First-principles data

Compound & Method & Result \\
\hline
I4/mmm ZrH2(101) on P4mm PbTiO3(100) & r2SCAN+rVV10 & minimum atom–atom distance between film and substrate 1.98 Å; interface dipole potential 0.30 eV \\
film of α-Ti2Se(100) on rock-salt KI(100) & r2SCAN+rVV10 & minimum atom–atom distance between film and substrate 2.86 Å; interface dipole potential 2.01 eV \\
film of trigonal SiTe2(0001) on trigonal MgBr2(0001) & r2SCAN+rVV10 & minimum atom–atom distance between film and substrate 4.10 Å; interface dipole potential 0.113 eV \\
P4/mmm TiAlN2(001) [rock salt (100)] on Pnna BiNbO4(010) & r2SCAN+rVV10 & minimum atom–atom distance between film and substrate 1.71 Å; interface dipole potential 0.593 eV \\
film of hexagonal TaSi2(0001) on orthorhombic FeP2(010) & r2SCAN+rVV10 & minimum atom–atom distance between film and substrate 2.34 Å; interface dipole potential -0.83 eV \\
film of cubic Si(111) on rhombohedral RbHoO2(10-14) & r2SCAN+rVV10 & minimum atom–atom distance between film and substrate 1.68 Å \\
film of hexagonal Re(10-10) on orthorhombic Ca2Si(001) & r2SCAN+rVV10 & minimum atom–atom distance between film and substrate 2.42 Å; interface dipole potential 2.06 eV \\
film of cubic C(100) on spinel ZnCr2O4(100) & r2SCAN+rVV10 & minimum atom–atom distance between film and substrate 1.34 Å \\
film of fcc Al(110) on rhombohedral AlF3(10-14) & r2SCAN+rVV10 & minimum atom–atom distance between film and substrate 1.87 Å; interface dipole potential -1.91 eV \\
film of Ruddlesden-Popper Ba2ZrS4(001) on cubic Si(100), coincidence cell 3 & r2SCAN+rVV10 & minimum atom–atom distance between film and substrate 2.15 Å; interface dipole potential -1.78 eV \\
P63/mmc NiSb(10-11) on P-4m2 InGaP2(001) [zincblende (100)] & r2SCAN+rVV10 & minimum atom–atom distance between film and substrate 2.23 Å; interface dipole potential 0.14 eV \\
Im-3m W(110) on Fd-3m Ge(110) & r2SCAN+rVV10 & minimum atom–atom distance between film and substrate 2.47 Å; interface dipole potential 0.19 eV \\
film of orthorhombic FeAl3Si2(001) on tetragonal CdZnTe2(001) [zincblende (100)], coincidence cell 3 & r2SCAN+rVV10 & minimum atom–atom distance between film and substrate 2.42 Å; interface dipole potential 0.716 eV \\
film of 1T-PdTe2(0001) on hexagonal CdS(10-10) & r2SCAN+rVV10 & minimum atom–atom distance between film and substrate 3.00 Å; interface dipole potential -0.563 eV \\
film of cubic LaNi2(100) on cubic Si(100), coincidence cell 2 & r2SCAN+rVV10 & minimum atom–atom distance between film and substrate 2.20 Å; interface dipole potential -1.78 eV \\
Fm-3m Pt(111) on R-3 MgTiO3(0001) & r2SCAN+rVV10 & minimum atom–atom distance between film and substrate 2.55 Å; interface dipole potential 2.02 eV \\
I4/mmm Bi2O2Se(103) on P4/nmm AgLaOS(001) & r2SCAN+rVV10 & minimum atom–atom distance between film and substrate 2.40 Å \\
film of TiSi2(111) (Fddd) on 6H SiC(10-10) & r2SCAN+rVV10 & minimum atom–atom distance between film and substrate 1.93 Å \\
film of hexagonal Zn(0001) on tetragonal ZnP2(001) & r2SCAN+rVV10 & minimum atom–atom distance between film and substrate 2.37 Å; interface dipole potential 0.05 eV \\
P63/mmc Mo2GaC(0001) on Pmc21 InGaN2(100) [wurtzite (11-20)] & r2SCAN+rVV10 & minimum atom–atom distance between film and substrate 2.08 Å; interface dipole potential 1.01 eV \\
C2/m ZnV2O6(201) on Fd-3m C(100) & r2SCAN+rVV10 & minimum atom–atom distance between film and substrate 1.22 Å \\
film of cubic ScPt3(111) on fluorite CaF2(111), coincidence cell 3 & r2SCAN+rVV10 & minimum atom–atom distance between film and substrate 2.04 Å; interface dipole potential 1.30 eV \\
Pa-3 PtP2(100) on Fd-3m ZnAl2O4(100) & r2SCAN+rVV10 & minimum atom–atom distance between film and substrate 1.62 Å; interface dipole potential -0.27 eV \\
film of hexagonal La(0001) on zircon-type HfSiO4(101) & r2SCAN+rVV10 & minimum atom–atom distance between film and substrate 2.36 Å; interface dipole potential 1.07 eV \\
film of cubic TiN(100) on α-CdP2(100) & r2SCAN+rVV10 & minimum atom–atom distance between film and substrate 2.46 Å; interface dipole potential -0.80 eV \\
Pm-3m ScPd3(100) on F-43m CdSe(100) & r2SCAN+rVV10 & minimum atom–atom distance between film and substrate 2.56 Å; interface dipole potential -1.85 eV \\
Fm-3m NdSb(100) on Pm-3m PbTiO3(100) & r2SCAN+rVV10 & minimum atom–atom distance between film and substrate 2.43 Å; interface dipole potential 0.00489 eV \\
film of tetragonal Y2BiO2(001) on orthorhombic SrSnO3(010) & r2SCAN+rVV10 & minimum atom–atom distance between film and substrate 2.30 Å; interface dipole potential 0.386 eV \\
film of anti-ThCr2Si2-type Gd2BiO2(101) on triclinic In4Sn3O12(001) & r2SCAN+rVV10 & minimum atom–atom distance between film and substrate 2.07 Å; interface dipole potential -2.90 eV \\
Fd-3m PrPt2(110) on F-43m ScPdSb(110) & r2SCAN+rVV10 & minimum atom–atom distance between film and substrate 2.52 Å; interface dipole potential -0.56 eV \\
film of hexagonal WC(10-10) on tetragonal La2O2Te(103) & r2SCAN+rVV10 & minimum atom–atom distance between film and substrate 1.43 Å; interface dipole potential 2.03 eV \\
film of orthorhombic Ta3N5(110) on benitoite-type BaTiSi3O9(11-20) & r2SCAN+rVV10 & minimum atom–atom distance between film and substrate 1.71 Å \\